Simulation summary

crystal	symmetry	case	method	remark	result
RbNa<sub>2</sub>Sn<sub>2</sub>Cl<sub>7</sub>	No. 44	-	r2SCAN+rVV10	-	energy separation between the two highest valence bands 0.36 eV
(010)-oriented Sr<sub>2</sub>MoO<sub>4</sub> surface	No. 61	terminated by O over Sr, from the bulk band edges	r2SCAN+U	-	E<sub>vac</sub> − E<sub>CBM</sub> 1.20 eV
BaCoAuP	No. 129	-	r²SCAN	-	μ<sub>0M</sub> 0.098 T; electron spin polarisation at ε<sub>F</sub> 16 %
chalcopyrite AgInS<sub>2</sub>	No. 122	holes	r2SCAN with spin–orbit coupling	The undoped crystal's own electrons and holes change the coefficient by 10 μV/K or more up to 10¹⁸ per cm³ at 900 K, and the second set's often at heavier doping and lower temperature too. Those values hang on the gap, and on giving electrons and holes the same relaxation time. r2SCAN usually makes a gap too narrow. HSE06 gives these bands a gap of 1.48 eV	S (300 K, doping 1e+18 cm⁻³) 498 uV/K; S (300 K, doping 1e+19 cm⁻³) 308 uV/K; S (300 K, doping 1e+20 cm⁻³) 160 uV/K; S (300 K, doping 1e+21 cm⁻³) 70 uV/K
Sn<sub>3</sub>As<sub>2</sub>S<sub>6</sub>	No. 147	-	r2SCAN with spin–orbit coupling	The undoped crystal's own electrons and holes change the coefficient by 10 μV/K or more up to 10¹⁸ per cm³ at 600 K and up to 10¹⁹ at 900 K, and the second set's often at heavier doping and lower temperature too. Those values hang on the gap, and on giving electrons and holes the same relaxation time. r2SCAN usually makes a gap too narrow. HSE06 gives these bands a gap of 0.76 eV	300 K conductivity-to-relaxation-time ratio (undoped) 0.00029 ×10¹⁸ per Ω m s; 600 K conductivity-to-relaxation-time ratio (undoped) 0.086 ×10¹⁸ per Ω m s; 900 K conductivity-to-relaxation-time ratio (undoped) 0.68 ×10¹⁸ per Ω m s
P-4m2 AlGaAs2(100) [zincblende (110)] on I-42d ZnSiAs2(110)	-	-	HSE	not checked against measurements	band offset VBM(AlGaAs<sub>2</sub>) − VBM(ZnSiAs<sub>2</sub>) -0.10 eV; band offset CBM(AlGaAs<sub>2</sub>) − CBM(ZnSiAs<sub>2</sub>) -0.03 eV
InPbClI<sub>2</sub>	No. 63	ultrathin sheet, 3 layers thick	r2SCAN+rVV10	-	cleavage energy 0.39 J/m²
cerium gallate	Pnma	-	r2SCAN+U	-	μ<sub>0M</sub> 0.20 T
HfCo<sub>6</sub>P<sub>4</sub>	No. 187	-	r2SCAN with spin–orbit coupling	-	spin magnetization 0.36 T
Ga<sub>4</sub>GeSb<sub>2</sub>Se	No. 121	-	vdW-DF2	-	frequency of the lowest Γ-point optical mode (negative values denote imaginary frequencies) 51.21 cm^-1
a-Fe-B (31 at.% B, balance Fe)	-	-	r²SCAN	a learned potential made the glass	material density 7.12 g/cm³
hexagonal La<sub>2</sub>O<sub>3</sub>	No. 164	Si–Sr defect pair (Si<sub>La</sub>–Sr<sub>La</sub>)	HSE	-	E(+1/0) - E<sub>VBM</sub> 0.73 eV; E<sub>CBM</sub> - E(+1/0) 4.57 eV; E(0/-2) - E<sub>VBM</sub> 4.79 eV; E<sub>CBM</sub> - E(0/-2) 0.52 eV